Calculated properties

[r²SCAN+rVV10] monoclinic NaTl2NpCl6 in C2/m, no. 12: energy above the ground-state hull = 35 meV per atom, cohesive energy of the solid = 3.76 eV atom⁻¹, ρ = 4.98 g/cm³, formation energy per atom including spin-orbit coupling = -1.832 eV atom⁻¹